First-principles data

ScNiIrAl [F-43m] by DFT (r2SCAN) → magnitude of the Ni spin magnetic moment with spin-orbit coupling 0.32 μB, net spin moment μS from a spin-orbit calculation 0.36 μB per formula unit
CsPtO2 [Cmcm] by r2SCAN+rVV10 → magnitude of the Pt spin magnetic moment with spin-orbit coupling 0.24 μB, magnitude of the O spin magnetic moment with spin-orbit coupling 0.19 μB
Hf6Fe5Co [Immm] by DFT (r2SCAN) → magnitude of the Fe spin magnetic moment with spin-orbit coupling 1.07 μB, magnitude of the Co spin magnetic moment with spin-orbit coupling 1.31 μB
BiMnCr2O8 [Cmmm] by r2SCAN+U → magnitude of the Mn spin magnetic moment with spin-orbit coupling 2.45 μB, magnitude of the Cr spin magnetic moment with spin-orbit coupling 2.14 μB, net spin moment μS from a spin-orbit calculation 2.00 μB per formula unit
TlCr3Se5 [C2/m] by DFT (r2SCAN) → magnitude of the Cr spin magnetic moment with spin-orbit coupling 2.89 μB, net spin moment μS from a spin-orbit calculation 3.00 μB per formula unit
Mn2Pd6Au [Fmmm] by DFT (r2SCAN) → magnitude of the Mn spin magnetic moment with spin-orbit coupling 4.16 μB
EuThAs2 [R-3m] by r2SCAN+rVV10 → magnitude of the Eu spin magnetic moment with spin-orbit coupling 6.67 μB
Mn2Ir5SiB2 [P4/mbm] by DFT (r2SCAN) → magnitude of the Mn spin magnetic moment with spin-orbit coupling 4.05 μB